Computed values

1. CaMg3Se4 [P3m1]: r²SCAN volume of the conventional unit cell (Z = 2) 427.7 Å³, volume per atom 26.73 Å³
2. monoclinic Sn2PtS6 [C2/m, monoclinic]: MACE-MPA-0+D3(BJ) (machine-learned potential) volume of the conventional unit cell 378.8 Å³, number of atoms in the cell 18, volume per atom 21.04 Å³
3. NiSb2 [Pnnm]: GGA-PBE volume of the conventional unit cell 129.5 Å³, number of formula units Z 2
4. monoclinic Sr3IrO6 [P2_1/c, monoclinic]: r²SCAN volume of the conventional unit cell 293.6 Å³, number of formula units Z 2